With r2SCAN + SOC, we obtain for CuAlGeSe4 (I-4) (remark: The undoped crystal's own electrons and holes change the coefficient by 10 μV/K or more up to 10¹⁸ per cm³ at 900 K, and the second set's often at heavier doping and lower temperature too. Those values hang on the gap, and on giving electrons and holes the same relaxation time. r2SCAN usually makes a gap too narrow. HSE06 gives these bands a gap of 1.95 eV) a undoped conductivity over relaxation time (600 K) of 3.6e-05 ×10¹⁸ per Ω m s and a undoped conductivity over relaxation time (900 K) of 0.0049 ×10¹⁸ per Ω m s.
Calculations on ZnGa2Te4 (P-42m) with HSE06 + SOC yield a undoped conductivity over relaxation time (a, 600 K) of 0.00010 ×10¹⁸ per Ω m s, a undoped conductivity over relaxation time (a, 900 K) of 0.0076 ×10¹⁸ per Ω m s, a undoped conductivity over relaxation time (c, 600 K) of 0.00012 ×10¹⁸ per Ω m s and a undoped conductivity over relaxation time (c, 900 K) of 0.0086 ×10¹⁸ per Ω m s.